{"compound": "TiTa", "space_group": "P4/mmm", "method": "PBE", "volume of the unit cell (2 atoms) [Å³]": 35.81}
{"compound": "Mg3N2O8", "space_group": "P2_1/c", "method": "SevenNet-0 (machine-learned potential)", "conventional cell volume [Å³]": 288.6, "number of formula units Z": 2}
{"compound": "PbHf2GeO8", "space_group": "I-42m", "method": "r2SCAN", "unit-cell volume (24 atoms) [Å³]": 270.5}
{"compound": "In2GeTe4", "space_group": "P2_1/m", "method": "r²SCAN+rVV10", "unit cell volume [Å³]": 456.7, "number of atoms in the cell": 14, "volume per atom [Å³]": 32.62}
{"compound": "marcasite FeTe2", "space_group": "Pnnm", "method": "LDA", "unit-cell volume [Å³]": 122.9, "number of formula units Z": 2}
{"compound": "Hf6Ni7Al16", "space_group": "Fm-3m", "method": "r2SCAN", "volume of the unit cell (Z = 4) [Å³]": 1706}
{"compound": "Zr2GaSb3", "space_group": "P-4m2", "method": "SevenNet-0 (machine-learned potential)", "volume of the conventional unit cell [Å³]": 137.1, "number of atoms in the cell": 6, "volume per atom [Å³]": 22.85}
{"compound": "rhombohedral LaAlO3", "space_group": "R-3c", "method": "SCAN", "cell volume (hexagonal axes, 30 atoms) [Å³]": 325.2}
{"compound": "Sc5MnRh6", "space_group": "Immm", "method": "r2SCAN", "conventional cell volume [Å³]": 386.4, "number of atoms in the cell": 24, "volume per atom [Å³]": 16.10}
{"compound": "2H-lanthanum(II) bromide", "method": "PBE+D3(BJ)", "unit-cell volume (6 atoms) [Å³]": 196.7}
{"compound": "Mg2CoCu3", "space_group": "R-3m", "method": "r2SCAN", "unit-cell volume (hexagonal axes) [Å³]": 245.6, "number of formula units Z": 3, "volume per atom [Å³]": 13.65}
{"compound": "ZrP (zirconium monophosphide)", "space_group": "R3m", "method": "r²SCAN-L", "unit cell volume (hexagonal axes, 12 atoms) [Å³]": 224.6, "volume per atom [Å³]": 18.72}
{"compound": "Zr3Ti2GaAl3", "space_group": "P6_3/mcm", "method": "r2SCAN", "volume of the conventional unit cell (18 atoms) [Å³]": 335.2}
{"compound": "Ga3PAsSb", "space_group": "P3m1", "method": "PBEsol", "cell volume V (Z = 1) [Å³]": 142.1, "volume per atom [Å³]": 23.68}
{"compound": "MoSi2-type U2Mo", "method": "r2SCAN", "volume of the unit cell (Z = 2) [Å³]": 112.1}
{"compound": "BaPt5", "space_group": "P6/mmm", "method": "optPBE-vdW", "volume of the unit cell (6 atoms) [Å³]": 120.3}